Task: estimate the r2SCAN meta-GGA result for recoil-free γ-ray resonance absorption by gadolinium-155 in pyrochlore gadolinium iridate.
Answer: isomer shift against a source in SmPd3 (Gd) 0.52 mm/s, quadrupole coupling (Gd) -10.28 mm/s, field gradient Vzz (Gd) -23.4 ×10²¹ V/m² and field gradient's asymmetry (Gd) 0.00

Q: What does r2SCAN+rVV10 give for recoil-free γ-ray resonance absorption by gadolinium-155 in Tl₉GdTe₆ in I4/m?
A: The isomer shift against a source in SmPd3 (Gd) is 0.52 mm/s, the quadrupole coupling (Gd) is -2.68 mm/s, the field gradient Vzz (Gd) is -6.09 ×10²¹ V/m² and the field gradient's asymmetry (Gd) is 0.00.